| Formula | Symmetry | Case | Method | Remark | Result | experiment |
|---|---|---|---|---|---|---|
| Zr5Si3/Si(111), with Te segregation | - | - | r2SCAN with HSE06 band edges | this method failed its lab check | electron barrier 0.30 eV; hole barrier 0.82 eV | - |
| Sc2LuAlO6 | R-3 | - | PET-OMat-S (machine-learned potential) | - | lowest optical phonon at the zone centre (negative if imaginary) 127.4 cm⁻¹; mean lattice thermal conductivity at 300 K 7.824 W/(m K); lattice thermal conductivity across the c axis at 300 K 8.386 W/(m K); lattice thermal conductivity along the c axis at 300 K 6.699 W/(m K); mean lattice thermal conductivity at 300 K with a single isotope of each element 7.826 W/(m K) | - |
| La2O2Te | I4/mmm | gap: HSE06, wavelength: 589, thickness: 500 | r2SCAN with independent particles and HSE06's gap | - | spread of the onset of absorption between polarisations 0.80 eV; absorption coefficient at 589 nm 0.00 per μm; limiting solar efficiency of a film 500 nm thick 3.4 %; electronic permittivity by independent particles 5.98; Abbe number 10.5 | - |
| Ta6PtIn | Pm-3 | - | r2SCAN | - | mean Bader basin volume (Ta) 16.7 Å³; mean Bader basin volume (Pt) 23.2 Å³; mean Bader basin volume (In) 19.3 Å³ | - |
| KBaYBr6 | P-31c | - | HSE06 | - | calculated band gap 5.49 eV | - |
| Rh2TaGa | I4/mmm | - | r2SCAN | - | electrons per atom (filled shells, Rh 4d) 8.3; band centre from the Fermi level (filled shells, Rh 4d) -3.52 eV; electrons per atom (filled shells, Ta 5d) 3.8; band centre from the Fermi level (filled shells, Ta 5d) -3.69 eV; electrons per atom (filled shells, Ga 4s) 1.1; band centre from the Fermi level (filled shells, Ga 4s) -7.97 eV | - |
| SrAg2Zn | Pnma | - | r2SCAN | - | field gradient Vzz (Zn) 4.26 ×10²¹ V/m²; field gradient's asymmetry (Zn) 0.20; quadrupole coupling size (Zn) 12.6 MHz; highest NQR line (Zn) 3.75 MHz | - |
| calcium selenate | P21/c | - | r2SCAN | - | energy above hull 31 meV/atom; cohesive energy 4.45 eV/atom; density 3.55 g/cm³ | CaSeO4 (tetragonal, I41/a): density = 3.93 g/cm³ |
| TiMo3C2N2 | I4/mmm | - | PET-MAD-S 1.6 (machine-learned potential) | - | lowest optical phonon at the zone centre (negative if imaginary) -255.9 cm⁻¹ | - |
| double perovskite barium zinc tungstate | - | - | r2SCAN+U | - | net moment 0.00 μB/atom | - |
| ZrNbAl4 | F-43m | +0.5% biaxial strain in the (001) plane | HSE06 | without LO-TO splitting | top optical phonon 511 cm-1 | - |
| K3Tl4I8 | C2/m | - | r2SCAN+rVV10 | - | volume 44.5 Å³/atom | - |
| In2GaAlN4 | Amm2 | -1% uniaxial strain along [100] | AK13 | - | onset of strong absorption (10 per μm) 3.007 eV; reflectance at 589 nm 18.32 %; refractive index at 589 nm 2.473; extinction coefficient at 589 nm 0.219; refractive index at 193 nm 2.402; extinction coefficient at 193 nm 1.085 | - |
| Ba2CrZrO6 | I4/mmm | - | r2SCAN with spin–orbit coupling | - | orbital moments (spins along a, Cr) -0.040 μB | - |
| PdZnAl4 | I41/amd | - | r2SCAN | - | field gradient Vzz (Pd) -0.59 ×10²¹ V/m²; field gradient's asymmetry (Pd) 0.00; quadrupole coupling size (Pd) 9.36 MHz; highest NQR line (Pd) 2.81 MHz; field gradient Vzz (Zn) 0.27 ×10²¹ V/m²; field gradient's asymmetry (Zn) 0.00 | - |
| magnesium nitride | Ia-3 | Al-on-Mg substitution (Al_{Mg}), in the growth that favours it most | r2SCAN with HSE06 band edges | further charges may be stable | formation energy with Fermi level at valence band top (charge +1) -1.94 eV; formation energy with Fermi level at valence band top (charge 0) 0.78 eV | - |